GGA-PBEsol gives K2Li2TiS4 (P1) a cell volume of 420.9 Å³, a number of formula units Z of 2 and a volume per atom of 23.39 Å³.
HSE predicts that LuTaN2O (Fmmm) has a cell volume of 480.1 Å³, a number of atoms in the cell of 40 and a volume per atom of 12.00 Å³.
PET-OMat-S (machine-learned potential) predicts that La4N2SSe2 (C2/m) has a cell volume of 444.6 Å³ and a number of formula units Z of 2.
HSE predicts that PbGeSi (P-3m1) has a cell volume of 158.9 Å³ and a number of atoms in the cell of 6.